First-principles data

r2SCAN+rVV10 gives CsMnNpS3 in P21/m a band centre from the valence band top (filled shells, Np 5f) of -0.80 eV, an electrons per atom (filled shells, S 3p) of 4.8 and a band centre from the valence band top (filled shells, S 3p) of -3.61 eV.
DFT-r2SCAN predicts that rhombohedral Na<sub>3</sub>MnIn<sub>3</sub>S<sub>8</sub> in R-3m has a band centre from the valence band top (filled shells, S 3p) of -1.91 eV.